DFT results

Task: estimate the DFT-r2SCAN result for intermetallic Gd2Ni2In (No. 65).
Answer: In 5s PDOS per atom integrated over occupied states 1.2, occupied In 5s band center relative to the Fermi level -5.63 eV, In 5p PDOS per atom integrated over occupied states 2.2 and occupied In 5p band center relative to the Fermi level -1.96 eV

Q: What does DFT-r2SCAN give for intermetallic BaMg5Ag2 (No. 71)?
A: The Ba 5p PDOS per atom integrated over occupied states is 6.0, the occupied Ba 5p band center relative to the Fermi level is -13.91 eV, the Ag 4d PDOS per atom integrated over occupied states is 9.9 and the occupied Ag 4d band center relative to the Fermi level is -5.31 eV.

Q: What does DFT-r2SCAN give for YMoC2 (yttrium molybdenum carbide) (No. 62)?
A: The Y 4d PDOS per atom integrated over occupied states is 2.0, the Mo 4d PDOS per atom integrated over occupied states is 4.8, the C 2p PDOS per atom integrated over occupied states is 3.2 and the occupied C 2p band center relative to the Fermi level is -3.38 eV.

Task: estimate the DFT-r2SCAN result for intermetallic LaFeGa (No. 12).
Answer: Ga 4s PDOS per atom integrated over occupied states 1.2, occupied Ga 4s band center relative to the Fermi level -6.45 eV, Ga 4p PDOS per atom integrated over occupied states 2.3 and occupied Ga 4p band center relative to the Fermi level -2.06 eV

Q: What does r2SCAN+U+rVV10 give for K3Cu2Br7 (I4/mmm)?
A: The K 3p PDOS per atom integrated over occupied states is 6.0, the occupied K 3p band center relative to the Fermi level is -12.63 eV, the Cu 3d PDOS per atom integrated over occupied states is 9.6, the occupied Cu 3d band center relative to the Fermi level is -3.08 eV, the Br 4p PDOS per atom integrated over occupied states is 5.6 and the occupied Br 4p band center relative to the Fermi level is -2.00 eV.

Q: What does r2SCAN+rVV10 give for C28H24Cd2N6O12 (No. 2)?
A: The N 2p PDOS per atom integrated over occupied states is 3.0, the DOS-weighted average of E − E_VBM over occupied N 2p states is -5.00 eV, the H 1s PDOS per atom integrated over occupied states is 0.7, the DOS-weighted average of E − E_VBM over occupied H 1s states is -5.83 eV, the Cd 4d PDOS per atom integrated over occupied states is 10 and the DOS-weighted average of E − E_VBM over occupied Cd 4d states is -6.17 eV.

Q: What does DFT-r2SCAN give for V2Si (Pnma)?
A: The V 3d PDOS per atom integrated over occupied states is 4.0, the occupied V 3d band center relative to the Fermi level is -1.92 eV, the Si 3p PDOS per atom integrated over occupied states is 3.1 and the occupied Si 3p band center relative to the Fermi level is -3.67 eV.

Q: What does r2SCAN+rVV10 give for C8H6CaO5 (No. 14)?
A: The H 1s PDOS per atom integrated over occupied states is 0.6, the DOS-weighted average of E − E_VBM over occupied H 1s states is -5.55 eV, the C 2p PDOS per atom integrated over occupied states is 2.6, the DOS-weighted average of E − E_VBM over occupied C 2p states is -4.47 eV, the O 2p PDOS per atom integrated over occupied states is 4.8 and the DOS-weighted average of E − E_VBM over occupied O 2p states is -3.16 eV.

Task: estimate the r2SCAN+rVV10 result for PtAgSb6 (platinum silver antimonide) (No. 12).
Answer: Sb 5p PDOS per atom integrated over occupied states 3.3 and occupied Sb 5p band center relative to the Fermi level -3.46 eV

Task: estimate the DFT-r2SCAN result for intermetallic LaIn7 (No. 225).
Answer: La 5d PDOS per atom integrated over occupied states 2.5, occupied La 5d band center relative to the Fermi level -2.15 eV, La 4f PDOS per atom integrated over occupied states 0.1, occupied La 4f band center relative to the Fermi level -1.04 eV, In 5s PDOS per atom integrated over occupied states 1.3 and occupied In 5s band center relative to the Fermi level -4.72 eV

Q: What does r2SCAN+rVV10 give for C20H40N4P2 (No. 2)?
A: The N 2p PDOS per atom integrated over occupied states is 3.6 and the DOS-weighted average of E − E_VBM over occupied N 2p states is -5.68 eV.

Task: estimate the DFT-r2SCAN result for Sc5Ti5Sn6 (Amm2).
Answer: Sc 3d PDOS per atom integrated over occupied states 1.9, occupied Sc 3d band center relative to the Fermi level -1.36 eV, Ti 3d PDOS per atom integrated over occupied states 2.9, occupied Ti 3d band center relative to the Fermi level -1.40 eV, Sn 5s PDOS per atom integrated over occupied states 1.4 and occupied Sn 5s band center relative to the Fermi level -7.87 eV

Q: What does DFT-r2SCAN give for intermetallic LaAg6Al2 (No. 123)?
A: The Al 3p PDOS per atom integrated over occupied states is 2.5 and the occupied Al 3p band center relative to the Fermi level is -2.42 eV.

Task: estimate the r2SCAN+rVV10 result for C10H8N2O5 (No. 46).
Answer: N 2p PDOS per atom integrated over occupied states 3.6 and DOS-weighted average of E − E_VBM over occupied N 2p states -6.89 eV

Q: What does DFT-r2SCAN give for AcBiV2O8 (actinium bismuth vanadium oxide) (No. 119)?
A: The Ac 5f PDOS per atom integrated over occupied states is 0.4, the DOS-weighted average of E − E_VBM over occupied Ac 5f states is -1.72 eV, the V 3d PDOS per atom integrated over occupied states is 2.9, the DOS-weighted average of E − E_VBM over occupied V 3d states is -2.73 eV, the O 2p PDOS per atom integrated over occupied states is 4.8 and the DOS-weighted average of E − E_VBM over occupied O 2p states is -1.74 eV.

Task: estimate the r2SCAN+rVV10 result for CrCl2F4 (No. 12).
Answer: Cr 3d PDOS per atom integrated over occupied states 3.8, occupied Cr 3d band center relative to the Fermi level -3.14 eV, Cl 3p PDOS per atom integrated over occupied states 4.6, occupied Cl 3p band center relative to the Fermi level -3.34 eV, F 2p PDOS per atom integrated over occupied states 5.5 and occupied F 2p band center relative to the Fermi level -4.11 eV